With HSE06, we obtain for the (110) ferroelectric orthorhombic HfO2 surface (outermost layer 2 O, subsurface O, from the bulk band edges) a surface electron affinity (EA) of 0.94 eV. Experiment gives HfO2 (phase not stated) a surface electron affinity of 2.5 eV.

With r2SCAN, we obtain for RuPt5 (P4/mmm) an unscreened Drude plasma frequency ħω_p of 6.69 eV, a smallest eigenvalue of the unscreened plasma frequency tensor of 5.72 eV, a quasi-static Q_LSPR (−ε1/ε2) at 633 nm of 1.0, an αs (opaque sample) of 19 %, a visible light transmittance of a 10 nm film of 15 % and a hyperbolic window width of 0.00 eV.

Calculations on the barium vacancy (VBa) in rock-salt BaTe (Fm-3m) (under the most favorable growth conditions for the defect) with r2SCAN+rVV10 with HSE06 band edges yield a formation energy at the VBM for charge state -1 of 3.08 eV and a formation energy at the VBM for charge state -2 of 3.84 eV.

Calculations on K2AgVS4 (Fddd) with r2SCAN + SOC yield an intrinsic σ/τ along the a axis at 900 K of 0.0021 ×10¹⁸ per Ω m s, a σb/τ (undoped, 900 K) of 0.00073 ×10¹⁸ per Ω m s and a c-axis electrical conductivity per relaxation time σ/τ of the undoped material at 900 K of 0.00031 ×10¹⁸ per Ω m s.

With r2SCAN, we obtain for GaAlO3 (R32) a mh* (ab plane) of 2.6 mₑ and a mh* (∥ c) of 2.9 mₑ.

Calculations on GeSi4C5 (Cm) with r2SCAN yield a directional harmonic mean hole mass ⟨1/mh*⟩⁻¹ of 0.456 mₑ.

Calculations on HfCu2Ga2 (I4/mmm) with r2SCAN yield an absorptive part ε2 of the interband dielectric function averaged from 800 to 2500 nm of 27.

Calculations on the (001) surface of Na2CdSiSe4 (I-42m) (9.9 Å film) with r2SCAN yield a surface electron affinity (EA) of 5.52 eV.

Calculations on Al(111) (Fm-3m)/Fe2O3(0001) (R-3c) with r2SCAN+rVV10 (remark: this method failed a lab check: work of separation) yield a work per unit area to separate the interface into two free surfaces of 2.75 J/m².

Calculations on Tl2Pt5S6 (P21/c) with r2SCAN shifted to the HSE06 gap yield a calculated energy difference ΔE (absorption onset minus band gap) of 0.28 eV, an optical absorption edge at 10 μm⁻¹ (direct transitions only) of 2.16 eV, a direct optical absorption coefficient α at λ = 589 nm of 8.2 per μm and an ideal solar cell efficiency for a 0.5 μm thick absorber with direct absorption only of 19.9 %.

With r2SCAN, we obtain for A15 V3Ir an average V Bader charge of 0.81 e and an average Ir Bader charge of -2.42 e.

Calculations on Cs2TlIF2 (P4/mmm) with r2SCAN+rVV10 shifted to the HSE06 gap yield a refractive index n (λ → ∞) of 1.83, a high-frequency relative permittivity of 3.35, a refractive index at 589 nm of 1.90, an optical anisotropy Δn in the long-wavelength limit of 0.122, a birefringence at 589 nm of 0.184 and an Abbe number Vd of 14.

Calculations on 1T-ZrS2 with a photodiode's simulation (drift-diffusion, with HSE06's gap and AMSET on r2SCAN's bands) (remark: for evenly absorbed light, since the calculation absorbs none) yield a photodetector bandwidth of 1.63 GHz and a photodiode saturation current density of 773.8 A/cm².

With r2SCAN+rVV10, we obtain for Se2S (P1) a phonon free energy at 50 K of 28 meV atom⁻¹, a phonon free energy at 100 K of 21 meV atom⁻¹, a phonon free energy at 200 K of -5 meV atom⁻¹, a phonon free energy at 298 K of -42 meV atom⁻¹, a phonon free energy at 600 K of -198 meV atom⁻¹ and a phonon free energy at 1000 K of -464 meV atom⁻¹.

Calculations on antifluorite Mg2C with r2SCAN yield an E above hull of 161 meV atom⁻¹, a cohesive energy of 3.52 eV atom⁻¹ and a crystallographic density Dx of 2.53 g/cm³. In experiments on it, the density is 2.503 g/cm³ (cubic).

Calculations on Ti8In4CN3 (P-3m1) with r2SCAN yield a volume-normalised absorption cross-section of a small spherical particle in water over 400–700 nm of 15 μm²/μm³ and a volume-normalised absorption cross-section of a small spherical particle in water over 700–1350 nm of 4.8 μm²/μm³.

Calculations on Rb2PtI5 (Cmmm) with r2SCAN+rVV10 yield an imaginary part of the dielectric constant due to interband transitions at 3 eV of 1.1 and an imaginary part of the dielectric constant due to interband transitions at 5 eV of 1.6.

Calculations on TaPd5Zn4 (P4/mmm) with r2SCAN yield a V/N of 14.3 Å^3/atom.

Calculations on an aluminum–titanium defect pair (AlMg–TiMg) in periclase (MgO) with r2SCAN yield an Eb for Al_Mg^+1 + Ti_Mg^+2 → (Al_Mg–Ti_Mg)^+3 (positive = bound) of -0.83 eV, an Eb for Al_Mg^+1 + Ti_Mg^+1 → (Al_Mg–Ti_Mg)^+2 (positive = bound) of -0.40 eV and an Eb for Al_Mg^+1 + Ti_Mg^0 → (Al_Mg–Ti_Mg)^+1 (positive = bound) of 0.00 eV.

With r2SCAN, we obtain for fluorite-type CoSi2 (Fm-3m) (+2% biaxial strain in the (001) plane, other dimensions held) a ρph(300 K) in the ab plane of 10.24 μΩ·cm, a ρph(300 K) along c of 10.66 μΩ·cm, an electron-phonon coupling constant λ of 0.420 and an electron mean free path at 300 K of 9.790 nm. In the lab, unstrained CoSi2 (Fm-3m) shows a resistivity of 15 μΩ cm (single crystal, 298 K, high residual resistivity from defects). In the lab, unstrained CoSi2 (fluorite, Fm-3m) shows a resistivity of 15 μΩ cm (298 K, approximate).

With r2SCAN+rVV10, we obtain for La2Te5 (Cmcm) a G of 26 GPa and a tensile modulus of 65 GPa.

With r2SCAN, we obtain for ZrNb2Ge2 (P4/mbm) an unscreened Drude plasma frequency ħω_p of 2.71 eV, a smallest eigenvalue of the unscreened plasma frequency tensor of 2.55 eV, an energy of the lowest-lying plasmon of 19.12 eV, an αs (opaque sample) of 44 %, a visible light transmittance of a 10 nm film of 23 % and a hyperbolic window width of 0.00 eV.

With r2SCAN+rVV10, we obtain for Cu2HgI4 (P-42m) an E above hull of 10 meV atom⁻¹, a cohesive energy of 2.36 eV atom⁻¹, a crystallographic density Dx of 6.11 g/cm³ and a ΔEf with SOC of -0.234 eV atom⁻¹. Experimentally, Cu2HgI4 (α, tetragonal) has a density of 6.116 g/cm³.

With PBEsol+SOC, we obtain for VPdSi (Pnma) a total magnetic moment per atom of 0.18 μ_B/atom.